Calculated properties

- lutetium(III) bromide (LuBr3) [P63/m]: GGA-PBEsol unit cell volume 255.9 Å³, number of formula units Z 2
- CGeSi14 [P-42m]: GFN1-xTB (tight binding) unit cell volume 327.6 Å³, number of atoms in the cell 16
- Cs3Ge8Si15 [Pm-3n]: r²SCAN unit cell volume 1150 Å³, number of formula units Z 2, volume per atom 22.12 Å³
- Ge2ZrSiO6 [Pmm2]: MACE-MPA-0 (machine-learned potential) unit cell volume 129.7 Å³, number of atoms in the cell 10, volume per atom 12.97 Å³
- A15 Mo3Ir: AM05 unit cell volume 119.9 Å³, number of formula units Z 2
- GeSi2 [P3m1]: PW91 unit cell volume 131.3 Å³, number of atoms in the cell 6
- Ca3Ta2O3Te4 [P63]: SevenNet-l3i5 (machine-learned potential) unit cell volume (24 atoms) 573.3 Å³
- CoAlSb [F-43m]: LDA unit cell volume (12 atoms) 191.9 Å³, volume per atom 15.99 Å³
- BaCaHgBi2 [Cmc21]: r²SCAN unit cell volume 699.4 Å³, number of formula units Z 4, volume per atom 34.97 Å³
- RuPd5 [C2/m]: r²SCAN unit cell volume 176.1 Å³, number of formula units Z 2
- BaTa3Zn5 [P-6m2]: r²SCAN unit cell volume 184.1 Å³, number of formula units Z 1
- Y5SiSe5 [C2/m]: r2SCAN+rVV10 unit cell volume (Z = 2) 571.3 Å³, volume per atom 25.97 Å³
- V2Co9Ga [P4/mmm]: r²SCAN unit cell volume 132.4 Å³, number of atoms in the cell 12, volume per atom 11.03 Å³
- In2GaTe3 [P-3m1]: GGA-PBEsol unit cell volume (6 atoms) 164.4 Å³, volume per atom 27.40 Å³
- RhAgCuIn [Pmmm]: GGA-PBEsol unit cell volume 61.25 Å³, number of atoms in the cell 4
- HfZrOsCo [F-43m]: GGA-PBEsol unit cell volume (16 atoms) 261.5 Å³, volume per atom 16.34 Å³